Calculated properties

Compound	Symmetry	System	lab value	Method	Remark	Result
Tb4HfAl15	R-3m	-	-	DFT-r2SCAN	-	cell volume per atom 18.7 Å3/atom
YInO3	P63cm	-	-	DFT-r2SCAN	-	average linear thermal expansivity at T = 300 K 6.8 ppm/°C; average linear thermal expansion coefficient between 300 and 1000 K 8.0 ppm/°C; mean linear CTE at 300 K (full QHA) 6.9 ppm/°C; mode-averaged Grüneisen parameter ⟨γ⟩ at T = 300 K 1.32; thermal pressure coefficient γV at 300 K 3.1 MPa/K; volumetric expansion from zero-point vibrations relative to the static lattice 0.65 % of volume
SrFe3(CO3)4	R3	-	-	r2SCAN+U	-	theoretical energy band gap 3.15 eV
DyH3	P-3c1	-	-	DFT-HSE06	-	undoped conductivity σ divided by scattering time τ at 300 K 0.011 ×10¹⁸ per Ω m s; undoped conductivity σ divided by scattering time τ at 600 K 0.27 ×10¹⁸ per Ω m s; undoped conductivity σ divided by scattering time τ at 900 K 0.97 ×10¹⁸ per Ω m s
RuAsP	P2/m	-	RuAsP (loellingite, Pnnm): density 7.41 g/cm³ (298 K)	DFT-r2SCAN	-	calculated density 7.29 g/cm3; decomposition energy (negative if stable) 40 meV per atom; crystal binding energy relative to isolated atoms 4.71 eV per atom
HfNb2C2	R-3m	-	-	DFT-r2SCAN	-	rigidity modulus 139 GPa; modulus of elasticity 349 GPa
Au2InBi3	P4/mmm	-	-	DFT-r2SCAN	-	formation enthalpy 0.14 eV per atom
CrMnRu	Imma	-	-	DFT-r2SCAN	-	NN Cr–Mn separation 2.34 angstrom; NN Mn–Ru separation 2.71 angstrom
ordered Sb2Se0.5Te2.5	P2/m	2D slab, 1 layer	-	r2SCAN+rVV10	doubtful: it includes the strain energy of another functional's geometry	formation enthalpy -0.10 eV per atom
triple perovskite Ba3NiNb2O9	-	neutral Ni-site vacancy (V_Ni), Ni-rich	-	r2SCAN+U	-	ΔEf 5.83 eV
TlFe2Cl6	C2	-	-	DFT-HSE06	-	largest sphere-integrated Fe moment magnitude 3.90 μB; largest sphere-integrated Cl moment magnitude 0.17 μB
ScFe6P4	P-6m2	-	-	DFT-r2SCAN	-	unscreened plasma frequency 1.12 eV; root mean square (RMS) electron velocity on the Fermi surface 1.04 ×10⁵ m/s; figure of merit ρ0λ 44.2 ×10⁻¹⁶ Ω m²; min. plasma freq. 1.09 eV; plasma frequency along the direction where it is highest 1.18 eV; figure of merit ρλ along the optimal transport axis 39.5 ×10⁻¹⁶ Ω m²
PbS	Cmcm	at 4 GPa	-	rev-vdW-DF2	doubtful	absorption index k at 589 nm 1.515
LiTl(111)/Al5C3N(0001) interface	-	-	-	r2SCAN+rVV10 with HSE06 band edges	this method failed a lab check: a barrier's change between two metals on one substrate	Schottky barrier Φn 0.484 eV; Schottky barrier Φp 1.82 eV
CaZn2P2	P-3m1	-	-	DFT-HSE06	-	theoretical energy band gap 1.52 eV
Ca2Ag7Al3	P2/m	-	-	DFT-r2SCAN	-	single-crystal elastic constant C44 32.4 GPa; single-crystal elastic constant C55 32.1 GPa; single-crystal elastic constant C66 34.9 GPa; single-crystal elastic constant C15 -1.5 GPa; single-crystal elastic constant C25 0.0 GPa; single-crystal elastic constant C35 4.7 GPa